Mn₆MoTi₅ [Immm, orthorhombic] was studied in DFT (r2SCAN), where its plasma frequency equals 4.66 eV, its r.m.s. Fermi speed equals 3.86 ×10⁵ m/s, its resistivity–mean free path product (ρλ) equals 9.87 ×10⁻¹⁶ Ω m², its minimum plasma frequency equals 4.27 eV, its highest plasma frequency ωp in any direction equals 5.16 eV and its best-axis ρλ equals 8.13 ×10⁻¹⁶ Ω m².

Within DFT (r2SCAN), Sc3Ni2Cu3 [P-62m] (remark: metallic, and in good metals electrons carry most of the heat) is found to have a bulk-to-shear modulus ratio of 3.30, a P-wave velocity VP of 5.04 km/s, a shear sound velocity of 2.34 km/s, an average sound velocity of 2.64 km/s, a Debye temperature θD of 316 K and a glass limit of κ_lat of 0.87 W/(m K).

Ga₂Na₂GeS₆ [Fdd2, orthorhombic] was studied in DD-r2SCANH with spin-orbit coupling, where its calculated E_gap equals 4.74 eV. In experiments on it, the band gap is 3.1 eV (orthorhombic).

Within DFT (r2SCAN), K2BeSiS4 [Fddd] is found to have an average volume per atom of 24.4 Å^3/atom.

WMo3Te2Se6 [P-6m2] (at 600 K) was studied in r2SCAN+rVV10, where its lattice thermal conductivity along the a axis within a single 100 nm grain equals 12 W/(m K), its grain-interior phonon thermal conductivity parallel to b at 100 nm grain size equals 12 W/(m K) and its lattice contribution to the thermal conductivity along c within one grain of size 100 nm equals 0.27 W/(m K).

In₂La₆CO [Fm3̄m, cubic] was studied in DFT (r2SCAN), where its interband contribution to ε2 at 0.5 eV equals 2.3, its interband contribution to ε2 at 0.75 eV equals 19, its interband contribution to ε2 at 1 eV equals 19, its interband contribution to ε2 at 1.25 eV equals 32, its interband contribution to ε2 at 1.5 eV equals 33 and its interband contribution to ε2 at 2 eV equals 18.

Within DFT (r2SCAN), ZrSc₃O₆ [P2₁/m, monoclinic] is found to have an elastic constant C46 of 4.1 GPa.

Pt₇MoN₁₆ [P1̄, triclinic] (far pair) was studied in hybrid DFT (HSE06) (remark: doubtful: the moment doesn't fit the electron count, so bands are partly filled on this k-mesh), where its calculated max. energy gap near EF equals 0.748 eV, its calculated E_gap (HOMO-LUMO) equals 0.000 eV, its total magnetization of the cell equals 5.25 μ_B and its maximum site-projected spin moment equals 1.726 μ_B.

Within DFT (r2SCAN), NbTaC₂ [P6₃/mmc, hexagonal] is found to have a bulk modulus B0 of 325 GPa.

A ruthenium atom occupying a vanadium lattice site in CoV₃ [Pm3̄n, cubic] (1 in 24) was studied in DFT (r2SCAN), where its substitutional energy equals -0.06 eV.

In₂KRbTe₄ [I422, tetragonal] was studied in r2SCAN + SOC, where its energy separation of the spin-split valence bands equals 0.00 meV and its spin-orbit-induced spin splitting in the conduction band equals 0.00 meV.

Within DFT (r2SCAN), CuRu₇ [Cmm2, orthorhombic] is found to have an average volume per atom of 13.3 Å^3/atom.

Within DFT (r2SCAN), HfCo4Sn6 [I-42m] is found to have a number of electrons in occupied 5d states per Hf atom of 2.9, an occupied Hf 5d band centre relative to EF of -2.76 eV, a number of electrons in occupied 3d states per Co atom of 8.1, an occupied Co 3d band centre relative to EF of -1.86 eV, a number of electrons in occupied 5s states per Sn atom of 1.4 and an occupied Sn 5s band centre relative to EF of -8.03 eV.

A neutral missing gold atom in AlAu [P4/nmm, tetragonal] (32-atom cell) was studied in hybrid DFT (HSE06), where its DOS within ~0.4 eV of EF equals 0.227 states/eV per atom.

the Rb₂SCl₄(101) surface [I4/mmm, tetragonal] was studied in r2SCAN+rVV10, where its surface energy σ equals 0.16 J/m2.

TlKI₄ [I4mm, tetragonal] was studied in r2SCAN+rVV10, where its net spin moment equals 0.00 μ_B/atom.

Within HSE06 + SOC, the Hg₀.₃₁₂₅Mg₀.₆₈₇₅S₀.₅Te₀.₅/In₀.₂₅Al₀.₇₅As₀.₁₈₇₅Sb₀.₈₁₂₅ interface, (110) orientation, at the in-plane lattice constant of InAs (remark: this method failed a lab check: barrier for electrons) is found to have a conduction band step from Hg₀.₃₁₂₅Mg₀.₆₈₇₅S₀.₅Te₀.₅ to In₀.₂₅Al₀.₇₅As₀.₁₈₇₅Sb₀.₈₁₂₅ of 0.636 eV.

Within hybrid DFT (HSE06), Ca₂AgNaBr₆ [R3, rhombohedral] is found to have a calculated minimum direct band gap of 4.65 eV and a bandgap calculated with spin–orbit coupling (SOC) of 4.60 eV.

Within r2SCAN+rVV10, C2/m BiSe2(100) on P4mm BaTiO3(100) is found to have a work of interfacial separation of 0.682 J/m2, a minimum atom–atom distance between film and substrate of 2.30 Å and an interface dipole potential step ΔV of 0.401 eV.

An antimony atom occupying a tin lattice site in SrSn₂Cl₆·5H₂O [C2/c, monoclinic] (in equilibrium with the phases into which the crystal would decompose) was studied in r2SCAN+rVV10 with HSE06 band edges (remark: further charges may be stable), where its formation energy ΔEf with the Fermi level at the center of the bandgap equals 1.01 eV.

AlGaIr₂Ni₂Ti₂ [P4̄m2, tetragonal] was studied in DFT (r2SCAN), where its bulk modulus B0 equals 214 GPa.

Within DFT (r2SCAN), Cd₃AgCa₂As₄ [P3̄m1, trigonal] is found to have a net spin moment of 0.00 μ_B/atom.

Within r2SCAN+U, CuNa₄PoO₆ [C2/c, monoclinic] is found to have an average partial charge on sodium by Bader partitioning of 0.87 e, an average partial charge on copper by Bader partitioning of 1.14 e, an average partial charge on polonium by Bader partitioning of 2.89 e and an average partial charge on oxygen by Bader partitioning of -1.25 e.

C on P's site in AgIn2PSe2 [I-4m2] (in the growth that favours it most) was studied in r2SCAN+rVV10 with HSE06 band edges, where its formation energy ΔEf with the Fermi level at the center of the bandgap equals 2.88 eV.